We ran r2SCAN meta-GGA on Bi3(Se2O5)(SeO3)3F (#4) (remark: signs depend on the cell's orientation) and found that its second-harmonic coefficient (d22) is -1.40 pm/V, its second-harmonic coefficient (d16) is -1.03 pm/V, its second-harmonic coefficient (d23) is -0.91 pm/V and its second-harmonic coefficient (d14) is 0.05 pm/V.
We ran r2SCAN meta-GGA on MgGaF5 (#20) (remark: signs depend on the cell's orientation) and found that its second-harmonic coefficient (d14) is -0.02 pm/V.
We ran r2SCAN meta-GGA on CaZn3O4 (#8) (remark: signs depend on the cell's orientation) and found that its second-harmonic coefficient (d31) is 5.11 pm/V, its second-harmonic coefficient (d33) is -4.51 pm/V, its second-harmonic coefficient (d11) is 2.67 pm/V, its second-harmonic coefficient (d12) is -2.46 pm/V, its second-harmonic coefficient (d13) is 2.03 pm/V and its second-harmonic coefficient (d32) is 1.68 pm/V.
When HfZrS6 (Pm) is calculated with r2SCAN meta-GGA (remark: signs depend on the cell's orientation), the second-harmonic coefficient (d33) is -8.54 pm/V, the second-harmonic coefficient (d13) is 0.67 pm/V, the second-harmonic coefficient (d31) is 0.60 pm/V, the second-harmonic coefficient (d32) is 0.57 pm/V, the second-harmonic coefficient (d11) is -0.34 pm/V and the second-harmonic coefficient (d12) is 0.10 pm/V.
We ran r2SCAN meta-GGA on Mg2TeSe (#156) (remark: signs depend on the cell's orientation) and found that its second-harmonic coefficient (d33) is -4.16 pm/V, its second-harmonic coefficient (d31) is 2.70 pm/V and its second-harmonic coefficient (d22) is -0.83 pm/V.
We ran r2SCAN meta-GGA on monoclinic Nb12WO33 (remark: signs depend on the cell's orientation) and found that its second-harmonic coefficient (d22) is 6.67 pm/V, its second-harmonic coefficient (d23) is 1.48 pm/V, its second-harmonic coefficient (d16) is 0.43 pm/V and its second-harmonic coefficient (d14) is -0.17 pm/V.
When BeGeAsP (#24) is calculated with r2SCAN meta-GGA (remark: signs depend on the cell's orientation), the second-harmonic coefficient (d14) is -40.0 pm/V.
We ran r2SCAN meta-GGA on Mg2AlVO6 (R3) (remark: signs depend on the cell's orientation) and found that its second-harmonic coefficient (d33) is 17.9 pm/V, its second-harmonic coefficient (d22) is -5.97 pm/V, its second-harmonic coefficient (d31) is -5.46 pm/V and its second-harmonic coefficient (d11) is -1.39 pm/V.
When spinel CuAl5S8 is calculated with r2SCAN meta-GGA (remark: signs depend on the cell's orientation), the second-harmonic coefficient (d14) is 5.96 pm/V.
When Sr4SbPO (#107) is calculated with r2SCAN meta-GGA (remark: signs depend on the cell's orientation), the second-harmonic coefficient (d33) is 5.65 pm/V and the second-harmonic coefficient (d31) is -4.26 pm/V.
We ran r2SCAN meta-GGA on Mg2AsN3 (#36) (remark: signs depend on the cell's orientation) and found that its second-harmonic coefficient (d31) is -2.43 pm/V, its second-harmonic coefficient (d32) is -1.76 pm/V and its second-harmonic coefficient (d33) is 1.35 pm/V.
We ran r2SCAN meta-GGA on InPSe3S (#1) (remark: signs depend on the cell's orientation) and found that its second-harmonic coefficient (d14) is -40.1 pm/V, its second-harmonic coefficient (d31) is 39.6 pm/V, its second-harmonic coefficient (d32) is -35.3 pm/V, its second-harmonic coefficient (d13) is -14.5 pm/V, its second-harmonic coefficient (d22) is -10.9 pm/V and its second-harmonic coefficient (d11) is -10.7 pm/V.
When half-Heusler TmNiSb is calculated with r2SCAN meta-GGA (remark: signs depend on the cell's orientation), the second-harmonic coefficient (d14) is -202 pm/V.
When BaAg2SnSe3S (#1) is calculated with r2SCAN meta-GGA (remark: signs depend on the cell's orientation), the second-harmonic coefficient (d11) is 19.6 pm/V, the second-harmonic coefficient (d23) is -17.3 pm/V, the second-harmonic coefficient (d22) is 10.7 pm/V, the second-harmonic coefficient (d12) is -6.90 pm/V, the second-harmonic coefficient (d33) is -6.32 pm/V and the second-harmonic coefficient (d32) is 5.54 pm/V.
We ran r2SCAN meta-GGA on wurtzite boron arsenide (remark: signs depend on the cell's orientation) and found that its second-harmonic coefficient (d33) is -10.3 pm/V and its second-harmonic coefficient (d31) is 4.91 pm/V.
We ran r2SCAN meta-GGA on NaInBr4 (P212121) (remark: signs depend on the cell's orientation) and found that its second-harmonic coefficient (d14) is -0.66 pm/V.